Simulation summary

Ni₅YAs₂ [Immm]
functional: r2SCAN meta-GGA
unit cell volume: 221.8 Å³
number of atoms in the cell: 16

dicalcium silicide [Fm-3m]
functional: r²SCAN+D3(BJ)
cell volume V (Z = 4): 361.5 Å³

ordered BaCuAs₀.₅Sb₀.₅ [Pmma]
functional: PET-OMat-S (machine-learned potential)
unit cell volume (12 atoms): 332.1 Å³

Sr11Pb4W3N12 [R3]
functional: r²SCAN+rVV10
unit cell volume (hexagonal axes, Z = 3): 1975 Å³
volume per atom: 21.94 Å³

Ca4ZrPd5 [P4/mmm]
functional: DFT (PBEsol)
volume of the conventional unit cell: 204.4 Å³
number of atoms in the cell: 10

ZnMg₂O₃ [P4/nmm]
functional: PET-OMat-S (machine-learned potential)
cell volume (12 atoms): 118.1 Å³

InAg₅Sr [I-4m2]
functional: DFT (PBEsol)
unit cell volume: 283.5 Å³
number of formula units Z: 2

SnPdAu [Imm2]
functional: DFT-LDA
remark: doubtful: it relaxed to a cell whose proportions differ from the given one's by over 8%
cell volume (Z = 2): 111.5 Å³

Ti₂HfC₂N [I4mm]
functional: r²SCAN+SOC
cell volume V (Z = 2): 129.2 Å³
volume per atom: 10.77 Å³

InPdLi₂ [F-43m]
functional: DFT (PBEsol)
volume of the conventional unit cell (Z = 4): 251.4 Å³

PtNi3SiGe3 [Pm]
functional: MACE-MPA-0 (machine-learned potential)
unit cell volume: 113.2 Å³
number of formula units Z: 1

ZrCs₂H₄F₂ [I4/mmm]
functional: r²SCAN+rVV10
volume of the conventional unit cell: 393.5 Å³
number of atoms in the cell: 18